First-principles data

Na<sub>2</sub>AuSbCl<sub>6</sub> (space group P1) | r2SCAN+rVV10 | electrons per atom (filled shells, Au 5d): 9.6 | band centre from the valence band top (filled shells, Au 5d): -1.74 eV | electrons per atom (filled shells, Sb 5s): 1.9 | band centre from the valence band top (filled shells, Sb 5s): -7.29 eV | electrons per atom (filled shells, Sb 5p): 2.0 | electrons per atom (filled shells, Cl 3p): 5.5
AcSF (space group P4/nmm), V<sub>S</sub> defect | r2SCAN with HSE06 band edges (remark: further charges may be stable) | zero phonon line (hole capture at charge +1): 2.46 eV | relaxation energy (hole capture at charge +1): 0.81 eV | mean phonon energy (hole capture at charge +1): 21 meV | lower bound on the Huang Rhys factor (hole capture at charge +1): 38.0 | classical barrier to nonradiative capture (hole capture at charge +1): 0.84 eV | emission peak if radiative (hole capture at charge +1): 1.65 eV